Formula	Symmetry	System	Method	Result
PtRuV2	C2/m, monoclinic	-	DFT-r2SCAN	hull distance 39 meV atom⁻¹; cohesive energy 5.79 eV atom⁻¹; D(E_F) 0.39 per eV per atom; γ_band 3.64 mJ/(mol K²); density 12.05 g cm⁻³; SOC-corrected formation energy -0.464 eV atom⁻¹
Mn(C4H4N2)2(SeCN)2	C2/m, monoclinic	-	r²SCAN+rVV10	C_v(50 K) 94 J/(mol K); C_v(100 K) 165 J/(mol K); C_v(200 K) 243 J/(mol K); C_v(298 K) 308 J/(mol K); C_v(600 K) 456 J/(mol K); C_v(1000 K) 551 J/(mol K)
gallium tantalate (GaTaO4)	C2/m, monoclinic	-	DFT-r2SCAN	C_v(50 K) 16.2 J/(mol K); C_v(100 K) 46.2 J/(mol K); C_v(200 K) 88.8 J/(mol K); C_v(298 K) 111.0 J/(mol K); C_v(600 K) 136.8 J/(mol K); C_v(1000 K) 144.6 J/(mol K)
MoVS2Se2	P3m1	at 4 GPa	PBEsol+DMFT	Sommerfeld parameter γ 12.954 mJ/(mol K²)